Simulation summary

We ran r2SCAN+U on SrMnO2I (Cmcm, #63) and found that its Sr phonon band center is 126 cm-1, its Mn phonon band center is 269 cm-1, its O phonon band center is 426 cm-1 and its I phonon band center is 72 cm-1.